Simulation summary

| Formula | Space group | Case | Theory | Remark | Result | experiment |
|---|---|---|---|---|---|---|
| TaSr$_3$LiO$_6$ | R-3c, #167 | - | DFT (r2SCAN) | - | Li RMS displacement per axis at 0 K 0.121 Å; Sr RMS displacement per axis at 0 K 0.039 Å; Ta RMS displacement per axis at 0 K 0.029 Å; O RMS displacement per axis at 0 K 0.063 Å | - |
| WLaO$_4$ | C2/c, #15 | - | DFT (PBEsol) | - | mean atomic volume 13 Å³ per atom | - |
| HgLiSeI | Pmma, #51 | - | r2SCAN+rVV10 | - | E_above_hull 20 meV per atom; cohesive energy (E$_{coh}$) 2.42 eV/atom; mass density 5.71 g/cm³; ΔH$_f$ (incl. SOC) -0.786 eV/atom | - |
| CuCdTeF | P4/nmm, #129 | - | DFT-LDA | - | density of electronic states g(E) within roughly 0.2 eV on either side of the Fermi level 0.243 states/eV per atom | - |
| PtO$_2$N$_2$ | R-3m, #166 | - | r2SCAN+rVV10 | - | E$_{form}$ -0.3 eV/atom | - |
| Ni$_3$Ca$_4$C$_5$ | C2/m, #12 | - | r2SCAN+SOC | The undoped crystal's own electrons and holes change the coefficient by 10 μV/K or more up to 10²¹ per cm³ at 300 K, up to 10²¹ at 600 K and up to 10²¹ at 900 K, and the second set's often at heavier doping and lower temperature too. Those values, of which some even have their sign reversed, hang on the overlap, and on giving electrons and holes the same relaxation time. r2SCAN can close a real gap. HSE06 gives these bands no gap | Seebeck coefficient S of the undoped material at room temperature -4 μV/K; Seebeck coefficient S of the undoped material at 600 K -12 μV/K; Seebeck coefficient S of the undoped material at 900 K -22 μV/K | - |
| K$_2$Ge$_3$As$_3$ | Pnnm, #58 | - | r2SCAN+rVV10 | - | first-neighbor distance r(Ge–As) 2.43 Å; first-neighbor distance r(K–As) 3.31 Å | - |
| ZrV4Mo3 | P4/mmm | - | DFT (r2SCAN) | - | density of electronic states g(E) within roughly 0.2 eV on either side of the Fermi level 1.200 states/eV per atom | - |
| CrTl$_3$Na$_3$Br$_8$ | C2/m, #12 | - | r2SCAN+U+rVV10 | - | electric field gradient V$_{zz}$ at Cr -7.41 ×10²¹ V/m²; η$_Q$(Cr) 0.02; modulus of the chromium nuclear quadrupole coupling e²Qq/h 26.9 MHz; maximum chromium nuclear quadrupole resonance (NQR) frequency 13.4 MHz | - |
| GaMgAgF$_6$ | P-31c, #163 | - | DFT (r2SCAN) | - | √⟨u_c²⟩ of F at 298 K 0.144 Å; rms thermal displacement of F atoms normal to the c axis at 298 K 0.124 Å | - |
| Cs$_4$GeCl$_6$ | R-3c, #167 | - | hybrid DFT (HSE06) | - | calculated E$_g$ (direct) 4.74 eV; calculated E$_g$^SOC 4.73 eV | - |
| CaMn$_2$P$_4$O$_{14}$ | P1, #1 | - | r2SCAN+U | - | E_above_hull 49 meV per atom; mass density 3.04 g/cm³ | - |
| NpKCsF$_6$ | P-31c, #163 | - | r2SCAN+U | - | E$_{form}$ -3.6 eV/atom | - |
| Co$_4$TiZr | F-43m, #216 | - | DFT (r2SCAN) | - | E$_{form}$ -0.2 eV/atom | - |
| SnPd$_9$V$_2$ | P4/mmm, #123 | - | DFT (r2SCAN) | - | number of 5p electrons per tin atom in filled states 2.4; occupied Sn 5p band center relative to the Fermi level -4.43 eV | - |
| RuAl(110) in contact with B-ended aluminium diboride-type ScB$_2$(0001) | - | - | r2SCAN+rVV10 | - | W$_{sep}$ 5.14 J/m^2; W$_{ad}$ (capped at 2γ_metal) 5.14 J/m^2; θ$_c$ 26 deg; interface distance d$_{int}$ 1.70 Å | - |
| zinc-blende BN | F-43m, #216 | diffusion of interstitial Ar, net charge 0 | hybrid DFT (HSE06) | - | ΔE$_m$ for 3D migration 1.26 eV | - |
| Al$_3$Cu$_2$NiHf$_2$Y | Amm2, #38 | - | DFT (r2SCAN) | - | modulus of rigidity 64.3 GPa; Young modulus 165 GPa; Poisson ratio (ν) 0.28; mass density 7.86 g/cm³; bulk modulus under hydrostatic loading 124 GPa; universal elastic anisotropy index 0.92 | - |
| RuSrO$_3$ | P6$_3$mc, #186 | - | DFT (r2SCAN) | - | calculated E$_g$ (direct) 0.29 eV | - |
| CsRbZnSn | P21/m | - | DFT (r2SCAN) | - | modulus of the rubidium nuclear quadrupole coupling e²Qq/h 4.44 MHz; maximum rubidium nuclear quadrupole resonance (NQR) frequency 2.22 MHz; electric field gradient V$_{zz}$ at Zn -13.1 ×10²¹ V/m²; η$_Q$(Zn) 0.31; modulus of the zinc nuclear quadrupole coupling e²Qq/h 38.6 MHz; maximum zinc nuclear quadrupole resonance (NQR) frequency 11.4 MHz | - |
| α-Ti$_3$AlC$_2$(0001) grown on hexagonal Ti$_2$AlC(0001) | - | - | r2SCAN+rVV10 | - | W$_{sep}$ 4.71 J/m^2; minimum atom–atom distance between film and substrate 2.87 Å; CPD -0.449 eV | - |
| patronite VS$_4$ | C2/c, #15 | - | hybrid DFT (HSE06) | - | calculated VBM–CBM gap 2.5 eV | band gap = 1.0 eV (approximate) |
| ZnTe | P63mc | - | r2SCAN+rVV10 | - | vibrational free energy at 50 K 23 meV per atom; vibrational free energy at 100 K 16 meV per atom; vibrational free energy at 200 K -9 meV per atom; vibrational free energy at 298 K -46 meV per atom; vibrational free energy at 600 K -204 meV per atom; vibrational free energy at 1000 K -473 meV per atom | - |
| SnSrO$_3$ | R-3, #148 | - | DFT (r2SCAN) | - | band center of the strongest IR absorption 423 cm⁻¹; intensity of the strongest IR band 1124 km/mol; total IR intensity 3123 km/mol; highest polar longitudinal optical phonon frequency 624 cm⁻¹ | - |